Calculated properties

orthorhombic PbTaNb2O6 (No. 38)
functional: LDA
unit cell volume: 247.7 Å³
number of formula units Z: 2

monoclinic Ca2Mg10AlIn2Ga (No. 5)
functional: HSE06
conventional cell volume: 759.3 Å³
number of formula units Z: 2

orthorhombic C2N2Te (No. 64)
functional: HSE06+D3
unit cell volume: 914.5 Å³
number of atoms in the cell: 40
volume per atom: 22.86 Å³

cubic AlGa3N4 (No. 215)
functional: PBEsol
volume of the conventional unit cell (8 atoms): 89.10 Å³

tetragonal MnCo2FeN (No. 123)
functional: LDA
cell volume (5 atoms): 48.54 Å³
volume per atom: 9.708 Å³

cubic LiCuS (No. 216)
functional: PBEsol
conventional cell volume (12 atoms): 164.9 Å³
volume per atom: 13.74 Å³

cubic Ga4AsSb3 (No. 215)
functional: PET-OMat-S (machine-learned potential)
unit cell volume: 227.3 Å³
number of atoms in the cell: 8

RbPb (I41/acd)
functional: r²SCAN+rVV10
unit cell volume: 2723 Å³
number of atoms in the cell: 64
volume per atom: 42.55 Å³

β-ZnMoO4
functional: r2SCAN
unit cell volume: 130.8 Å³
number of formula units Z: 2

tetragonal Ba2GaHfO5F (No. 107)
functional: r2SCAN
cell volume V (20 atoms): 276.0 Å³

Al2SiTe (Pna21)
functional: r2SCAN
unit cell volume (16 atoms): 422.9 Å³
volume per atom: 26.43 Å³

monoclinic V32N3 (No. 10)
functional: r2SCAN
unit-cell volume (35 atoms): 440.6 Å³

orthorhombic Cs4CuAg3O4 (No. 42)
functional: MACE-MPA-0 (machine-learned potential)
conventional cell volume: 1327 Å³
number of formula units Z: 4

KAgC2 (P4/mmm)
functional: LDA
volume of the conventional unit cell (4 atoms): 88.28 Å³

VZr2S6 (P-31m)
functional: BEEF-vdW
unit cell volume (9 atoms): 205.9 Å³

orthorhombic Cr3AlB4 (No. 47)
functional: SevenNet-l3i5 (machine-learned potential)
unit-cell volume (Z = 1): 69.86 Å³

KLi5F6 (C2/m)
functional: PET-MAD-S 1.6 (machine-learned potential)
unit cell volume: 243.4 Å³
number of atoms in the cell: 24

rhombohedral HfZrMo3Cr (No. 160)
functional: HSE06
volume of the unit cell (hexagonal axes): 307.8 Å³
number of formula units Z: 3

tetragonal MnF4 (No. 139)
functional: r²SCAN+U
cell volume: 115.2 Å³
number of formula units Z: 2

VSnSe2Te2 (P2/m)
functional: rVV10
remark: not the ground state
cell volume: 162.9 Å³
number of formula units Z: 1

Ta7Ni6 (R-3m)
functional: r2SCAN
conventional cell volume (hexagonal axes): 555.8 Å³
number of atoms in the cell: 39
volume per atom: 14.25 Å³

cubic Li2AgCd (No. 216)
functional: PBEsol
unit cell volume: 269.5 Å³
number of atoms in the cell: 16

rhombohedral Hg4ZnSe2Te3 (No. 160)
functional: GAM
conventional cell volume (hexagonal axes): 1057 Å³
number of formula units Z: 3

InAlPAs (P-4m2)
functional: PET-MAD-S 1.6 (machine-learned potential)
cell volume V: 194.1 Å³
number of formula units Z: 2